Computed values

The (110) surface of zinc-blende GaN in F-43m (8.1 Å film) was studied in DFT (PBEsol), where its specific surface energy equals 1.95 J/m2. Within PW91, a L10 AuAg(101) slab (7.2 Å slab) (remark: doubtful: it includes the strain energy of another functional's geometry) is found to have a specific surface energy of 0.71 J/m2. Within r²SCAN+rVV10, the (101) surface of ZrHg in P4/mmm is found to have a specific surface energy of 1.60 J/m2. a ThRu$_{2}$Si$_{2}$(001) slab in I4/mmm, No. 139 was studied in DFT (PBE), where its specific surface energy equals 1.56 J/m2. Within DFT (PBE), a B2 PdCu(110) slab in Pm$\bar{3}$m, No. 221 is found to have a specific surface energy of 1.41 J/m2. a Ta$_{4}$CoAs(211) slab in I422, No. 97 (NM calculation) was studied in DFT (r2SCAN), where its specific surface energy equals 2.61 J/m2. The (110) surface of Ca2Ti2MnO8 in C2/m (10.4 Å film) was studied in DFT (r2SCAN) (remark: doubtful: it includes the strain energy of another functional's geometry), where its specific surface energy equals 1.04 J/m2. Within DFT (PBE), a L12 AuCu$_{3}$(111) slab (6.4 Å slab) (remark: doubtful: it includes the strain energy of another functional's geometry) is found to have a specific surface energy of 1.35 J/m2.